| Compound | Symmetry | Functional | Result |
|---|---|---|---|
| triclinic C14H10N2O2 | P-1 | r2SCAN+rVV10 | calculated least direct gap 1.91 eV |
| AlGe2P | Pmm2 | DFT-HSE06 | calculated least direct gap 0.73 eV |
| triclinic C2H6BF4N5 | P-1 | DFT-HSE06 | calculated least direct gap 5.80 eV; calculated band gap with spin-orbit coupling 5.70 eV |
| monoclinic CuVCl4 | P2/m | DFT-HSE06 | calculated least direct gap 0.33 eV |